Sn3As4 (tin arsenide) [P-43m, No. 215] by DFT (r2SCAN) -> E_f -0.07 eV atom⁻¹
Dy12Mn5C15 (dysprosium manganese carbide) [P-62m, No. 189] by DFT (r2SCAN) -> worst-axis ρ0λ 67.6 ×10⁻¹⁶ Ω m², degree of spin polarization of the current -28 %
V6MnFe intermetallic [Pm-3, No. 200] by DFT (r2SCAN) -> V–V nearest-neighbor distance 2.33 Å, closest V–Fe contact distance 2.62 Å, closest V–Mn contact distance 2.62 Å
SrAu5Zn2 intermetallic [Immm, No. 71] by DFT (r2SCAN) -> closest Au–Zn contact distance 2.51 Å, closest Sr–Au contact distance 3.37 Å
Ca2SeS [R-3m] by DFT (r2SCAN) -> large-polaron binding energy for holes 68 meV, Fröhlich binding energy for electrons 57 meV
PdAu intermetallic [Pm-3m, No. 221] by hybrid DFT (HSE06) -> average volume per atom 16.3 Å³/atom
C19H13ClN2 [P-1, No. 2] by r²SCAN+rVV10 -> distance to the convex hull 235 meV per atom, cohesive energy Ec 5.35 eV atom⁻¹, calculated density 1.47 g/cm³
In2Al3N5 [R3m], -1% biaxial strain in the (0001) plane by DFT (r2SCAN) -> ε(0) 9.6
LiV3O8 (lithium vanadium oxide) [P2_1/m, No. 11] by revPBE+D3 -> highest Γ-point phonon frequency including LO-TO splitting 1038 1/cm
SnWS4 (tin tungsten sulfide) [Pmma, No. 51] by PET-OMat-S (machine-learned potential) (remark: without LO-TO splitting) -> ω_max(Γ) 436 1/cm
KLiZnS2 [I-4m2] by DFT (r2SCAN) -> bulk-to-shear modulus ratio 1.80, longitudinal sound velocity vL 4.55 km/s, shear sound velocity 2.57 km/s, average sound speed v_avg 2.86 km/s, Debye temperature TD 311 K, κL,min 0.72 W/(m K)
tetragonal BiClO [P4/nmm, No. 129], O vacancy by r²SCAN+rVV10 with HSE06 band edges (remark: further charges may be stable) -> ZPL position for hole capture by a center of charge 0 2.34 eV, E_rel (h⁺ capture at q = 0) 0.80 eV, ⟨ħω⟩ (h⁺ capture, initial q = 0) 26 meV, lower bound on the Huang–Rhys factor S for hole capture in charge state 0 31.5, classical hole capture barrier (q = 0) 0.73 eV, emission peak energy for radiative hole capture in charge state 0 1.54 eV